First-principles data

According to DFT (r2SCAN), ZnGa10O16 [R3m] has a total magnetic moment of 0.00 μB per formula unit.

According to DFT (r2SCAN), CaMg3Ni8 [R3m] has a magnetic moment of 2.47 μB/formula unit.

At the DFT (r2SCAN) level, LuHg2F7 [Imm2] shows a net magnetic moment of 0.00 μB per formula unit.

At the revPBE level, NiFe [R-3m] shows a magnetic moment per formula unit of 3.36 μB.

At the DFT (r2SCAN) level, WRuCoAl [Pmmm] (remark: another spin order may be lower) shows a magnetic moment of 1.76 μB per formula unit.

At the revPBE level, MnCl2 [C2/m] shows a total spin moment per formula unit of 0.00 μB.

According to DFT (r2SCAN), Yb2Pt3 [R-3m] has a magnetic moment per formula unit of 0.00 μB.

According to DFT (r2SCAN), LiYSn [P63/mmc] has a total spin moment of 0.00 μB per formula unit.

According to r2SCAN+rVV10, Li2In2GeS6 [Cc] has a net magnetic moment of 0.00 μB per formula unit.

At the DFT (r2SCAN) level, Hg3Ni2Te2Cl6 [P-3m1] shows a net magnetic moment of 0.00 μB per formula unit.

According to r2SCAN+rVV10, nevskite (BiSe) [P-3m1] has a magnetic moment of 0.00 μB/formula unit.

According to r2SCAN+rVV10, simmonsite (Na2LiAlF6) has a net magnetic moment of 0.00 μB per formula unit.

At the DFT (r2SCAN) level, La4Re6O19 [I23] shows a magnetic moment of 0.00 μB/formula unit.

At the DFT (r2SCAN) level, Pb7Zr3O20 [Cmmm] shows a magnetic moment of 0.00 μB/formula unit.

At the DFT (r2SCAN) level, DyCu4In [F-43m] (remark: 4f moments left out) shows a total magnetic moment per formula unit of 0.00 μB.

At the DFT (r2SCAN) level, CeRuH5 [Immm] shows a total spin moment of 0.08 μB/formula unit.

At the DFT (r2SCAN) level, CsTaWO6 [Cm] shows a total magnetic moment per formula unit of 0.00 μB.

At the DFT (r2SCAN) level, Li11Ti24N36 [Cmm2] shows a total spin moment of 0.00 μB/formula unit.

At the hybrid DFT (HSE06) level, MgNbO3 [R3c] shows a total spin moment of 1.0 μB/formula unit.

According to r2SCAN+rVV10, GaHfSe3 [R3m] has a magnetic moment of 0.00 μB/formula unit.

At the r2SCAN+U level, Ca(VO)2(PO4)2 [Fdd2] (remark: the magnetic order is undecided) shows a magnetic moment per formula unit of 2.00 μB.

According to DFT (r2SCAN), CuHg2Se3 [Imm2] has a total magnetic moment per formula unit of 0.00 μ_B.

At the r2SCAN+rVV10 level, CsRb2AuPb3Sn [Pmn21] shows a total magnetic moment of 0.00 μB per formula unit.

At the DFT (r2SCAN) level, ZrTiPbO2 [Cmcm] (remark: another spin order may be lower) shows a total spin moment of 1.18 μB per formula unit.

At the r2SCAN+rVV10 level, CdPbPo2 [P212121] shows a net magnetic moment of 0.00 μB per formula unit.

At the hybrid DFT (HSE06) level, Co2PtNi2 [C2/m] shows a magnetic moment of 6.01 μB per formula unit.

At the hybrid DFT (HSE06) level, CdCoO2 [P4/nmm] (remark: not the ground state) shows a total spin moment per formula unit of 3.01 μB.

At the r2SCAN+rVV10 level, Pr2Au5Zn5 [Pmmm] (remark: 4f moments left out) shows a total spin moment per formula unit of 0.00 μB.

According to PBE+U, Co2SiO4 [Pnma] (remark: in its own antiferromagnetic order) has a magnetic moment of 0.00 μB per formula unit.

According to DFT (r2SCAN), Ag2FeF6 [C2/m] has a net magnetic moment of 4.00 μB per formula unit.

According to DFT (r2SCAN), Cu2IrO4 [P2/m] has a total magnetic moment per formula unit of 0.00 μB.

According to DFT (r2SCAN), RbAg2VSe3S [C2] has a total magnetic moment of 0.00 μB/formula unit.